First-principles data

chalcopyrite ZnSiP2 [I-42d], Si 2p3/2 core level by HSE06 => E$_B$ measured from E$_{VBM}$ 99.70 eV
C15 ZrCo$_2$(111) slab [Fd-3m], terminated by 3 Co over Zr by r2SCAN => work function 4.8 eV
P2$_1$3 PdGa(100) on Pm-3m TbZn(100), lattice match 4 by r2SCAN+rVV10 => W$_{sep}$ 2.78 J/m², minimum distance across the interface d$_{min}$ 2.66 Å, contact potential difference 1.35 eV
Sn$_2$W$_8$Se$_{13}$S$_{16}$ [P-1] by r2SCAN+rVV10 => volume per atom 22 Å3/atom
Mo$_2$SSe$_2$Te [P3m1], +2% isotropic strain within the (0001) plane by HSE06 => calculated lowest direct band-gap energy E$_{dir}$ 0.803 eV
CsTlTe [P3m1], Zn$_{\mathrm{Tl}}$ center, 1 out of 9 by PBEsol (remark: doubtful) => total spin moment per cell 0.364 Bohr magnetons, max. atomic spin moment m$_s$ 0.029 Bohr magnetons
CuIn$_3$Se$_5$ [P1] by r2SCAN+rVV10 and r2SCAN => electron Fröhlich coupling constant 0.253, e⁻ polaron binding energy 5.8 meV, conduction-band polaron mass 0.10 m_e, hole polaron coupling constant (Froehlich alpha) 0.635, E$_{bind}$ of the hole polaron 15 meV, average LO phonon energy 23 meV
Zr$_2$TiSe$_6$ [P-31m], 2D sheet, layer count 1 by vdW-DF3-opt2 => cleavage energy E$_{cl}$ 0.4 J/m²
HfTi$_4$Se$_{10}$ [C2/m] by r2SCAN+D4 => crystal density 5.57 g cm⁻³, formation energy ΔE$_{cp}$ relative to the most competing phases 9 meV/atom, total density of states (TDOS) at E$_F$ 0.08 per eV per atom
WSeS [P-3m1], Re on W's site, in the growth that favours it most by r2SCAN+rVV10 with HSE06 band edges => formation energy in the +1 charge state with the Fermi level at the valence band maximum 0.27 eV, formation energy in the -1 charge state with the Fermi level at the valence band maximum 2.51 eV
PdAuBi$_2$ [P-3m1] by r2SCAN => root-mean-square Fermi velocity 0.97 ×10⁶ m/s, Allen–Dynes logarithmically averaged phonon energy 7.0 meV, Allen–Dynes root-mean-square phonon frequency ω$_2$ 8.5 meV, λ⟨(ħω)²⟩ 40 meV², phonon energy at which the cumulative electron-phonon coupling λ(ω) reaches half its total 7.2 meV, phonon cutoff energy 21 meV
HoHTe [P-6m2] by r2SCAN (remark: 4f levels left out) => E_above_hull 0.0 meV/atom, crystal density 8.49 g cm⁻³, formation energy E$_f$ calculated with spin–orbit coupling (SOC) -1.321 eV per atom
ScRh3O6 [Cmmm] by r2SCAN => shortest Rh–O bond length 1.94 Å, shortest Sc–O bond length 2.13 Å
Co5Ni [Cmmm] by r2SCAN + SOC => κ (magnetic hardness) 0.29, net spin magnetization 1.81 T
C$_{26}$H$_{36}$N$_2$O$_4$ [P-1] by r2SCAN+rVV10 => shortest H–O bond length 1.03 Å, shortest C–H bond length 1.08 Å, shortest C–N bond length 1.28 Å, shortest C–O bond length 1.34 Å, smallest carbon–carbon separation d$_{min}$ 1.38 Å
CeNI [P4/nmm] by r2SCAN+rVV10 => n-type DOS effective mass 19 m_e, conduction band effective density of states N$_c$ at 300 K 2.2e+21 cm^-3, energy of the next conduction band above the lowest one 0.00 eV, effective mass of holes 0.96 m_e, valence band DOS mass 1.7 m_e, effective DOS N$_v$ (T = 300 K) 5.4e+19 cm^-3